First-principles data

When a (111) slab of Ga₈AgLi₇Te₁₆ in P4̄ is calculated with DFT-r2SCAN, the E_surf is 0.36 J/m². We ran DFT-r2SCAN on the (11-20) surface of Zr4Ni4GaGe2As in R3m (no spin) and found that its E_surf is 2.04 J/m². When a (100) slab of UCdPb₂O₈ in Pmmm is calculated with DFT-r2SCAN (remark: may be polar), the E_surf is 0.61 J/m². We ran DFT-r2SCAN on a (010) slab of Al₂NiSc in Cmcm (treated as non-magnetic) and found that its E_surf is 1.63 J/m². We ran r2SCAN+U on the (010) surface of MgMnSi2O6 in C2/c (ending in MgO2 over MnO2) and found that its E_surf is 1.08 J/m². When a (101̄7) slab of Os₅Ti₄Ge in R3̄m is calculated with DFT-r2SCAN, the E_surf is 3.05 J/m². When a (110) slab of Mn₃Mo₃B₈ in Pmm2 is calculated with DFT-r2SCAN, the E_surf is 2.12 J/m². When a (001) slab of Ca₃Sr₂Ba₄ in C2/m (thickness t = 9.9 Å) is calculated with DFT-r2SCAN, the E_surf is 0.36 J/m². When a (101̄0) slab of BiInO₂ in P6₃/mmc (thickness t = 11.6 Å) is calculated with PET-OMat-S (machine-learned potential), the E_surf is 0.50 J/m². We ran DFT-r2SCAN on the (11-20) surface of KClF6 in R-3 and found that its E_surf is 0.09 J/m². We ran r2SCAN+rVV10 on the (10-10) surface of InAlO3 in P63/mmc and found that its E_surf is 1.39 J/m². When a (111̄) slab of MgSO₄·5H₂O in P1̄ is calculated with r2SCAN+rVV10, the E_surf is 0.42 J/m². When a (101̄0) slab of WB₃ in P6₃/mmc is calculated with DFT-r2SCAN, the E_surf is 3.40 J/m². We ran r2SCAN+rVV10 on a (202̄1) slab of InSb₂Se₆ in P3̄1m and found that its E_surf is 0.27 J/m². When a (101̄1) slab of rhombohedral Co₁₇Y₂ (same orientation, cut at a different position) is calculated with DFT-r2SCAN, the E_surf is 2.03 J/m². When a (112̄0) slab of AlB2-type HfB₂ (thickness t = 9.4 Å) is calculated with DFT-r2SCAN, the E_surf is 3.80 J/m². When the (101) surface of BiMnO3 in Pnma is calculated with r2SCAN+rVV10, the E_surf is 0.99 J/m². When the (02-21) surface of Sc2RuZn3 in R-3m is calculated with DFT-r2SCAN, the E_surf is 1.52 J/m². When a (011̄4) slab of Al₄Zn₇Ag in P3̄m1 is calculated with DFT-r2SCAN, the E_surf is 0.69 J/m². We ran DFT-r2SCAN on a (101̄4) slab of In₃TbF₆ in R3 and found that its E_surf is 0.12 J/m². When a (101̄0) slab of GaRuMg₂ in P6₃/mmc (thickness t = 14.9 Å) is calculated with DFT-r2SCAN, the E_surf is 1.60 J/m². When a (111̄) slab of Fe₂Cs₄O₅ in C2/c is calculated with DFT-r2SCAN, the E_surf is 0.19 J/m². When the (10-10) surface of Mg3Y3Pt2Al in P-62m (19.3 Å film) is calculated with mBEEF (remark: doubtful: it includes the strain energy of another functional's geometry), the E_surf is 1.24 J/m². When a (210) slab of KNOF₂ in Pnma (F-terminated, with N beneath) is calculated with DFT-r2SCAN, the E_surf is 0.17 J/m². We ran DFT-r2SCAN on a (110) slab of Mo₃P in I4̄2m and found that its E_surf is 1.79 J/m². When a (101) slab of AlTiOs₂ in P4/mmm is calculated with DFT-r2SCAN, the E_surf is 2.99 J/m². We ran DFT-r2SCAN on a (010) slab of GaNiPt₄ in Cmmm (thickness t = 11.1 Å) and found that its E_surf is 1.70 J/m². When a (110) slab of SnVTi₂ in P4/mmm (thickness t = 4.7 Å) is calculated with PBEsol+SOC, the E_surf is 1.66 J/m². We ran DFT-r2SCAN on a (010) slab of AlTi₃N in Cmcm and found that its E_surf is 2.37 J/m². When a (0001) slab of Cu₂SeS in P3m1 is calculated with DFT-r2SCAN, the E_surf is 0.29 J/m². When a (101̄) slab of FeMnSi₂ in P2₁ is calculated with DFT-r2SCAN, the E_surf is 1.93 J/m². We ran DFT-HSE06 on a (010) slab of CdNa₆Ge₂ in C2/m (thickness t = 7.8 Å) (remark: doubtful: it includes the strain energy of another functional's geometry) and found that its E_surf is 0.46 J/m².